Calculated properties

TiSi3C4 (P3m1) / PET-OMat-S (machine-learned potential) / volume of the conventional unit cell 89.51 Å³ / number of atoms in the cell 8
MoReSe4 (Cm) / PBE+D3(BJ) / volume of the conventional unit cell 234.8 Å³ / number of atoms in the cell 12
Ta2VIr3Rh3Zn3 (Imm2) / r2SCAN+D3(BJ) / volume of the conventional unit cell 338.0 Å³ / number of formula units Z 2
CrB-type YGe (Cmcm) / PBEsol / volume of the conventional unit cell 176.0 Å³ / number of formula units Z 4
scandium orthoniobate (ScNbO4) (P-4m2) / SevenNet-0 (machine-learned potential) / volume of the conventional unit cell (6 atoms) 64.42 Å³ / volume per atom 10.74 Å³
CaLa2Cu (P4/mmm) / PBEsol / volume of the conventional unit cell 123.7 Å³ / number of atoms in the cell 4
Bi2AsS (R-3m) / PET-MAD-S 1.6 (machine-learned potential) (remark: doubtful: it relaxed to a cell whose proportions differ from the given one's by over 8%) / volume of the conventional unit cell (hexagonal axes, Z = 3) 316.4 Å³
L12 Ni3Fe (Pm-3m) / LAK / volume of the conventional unit cell 45.90 Å³ / number of formula units Z 1